Calculated properties

Au3Cu2 (space group Immm, No. 71); DFT-r2SCAN; states at Fermi level with spin-orbit coupling: 0.28 per eV per atom
MgO4VZn (space group Imma, No. 74); DFT-r2SCAN; bulk modulus: 174 GPa
PdSr6Zn (space group P-31c, No. 163), substitutional Ni on the Pd site (NiPd), 1 of 4 replaced; DFT-HSE06; density of states within about 0.4 eV of the Fermi level: 0.771 states/eV per atom
AuFe2Ni (space group P4/mmm, No. 123); r²SCAN with spin–orbit coupling; magnetic anisotropy constant: 2.35 MJ/m³; magnetic anisotropy energy: 0.26 meV per magnetic atom; magnetic anisotropy field: 3.9 T; magnetic hardness parameter: 1.13; bound on the energy product: 464 kJ/m³; spin magnetisation: 1.53 T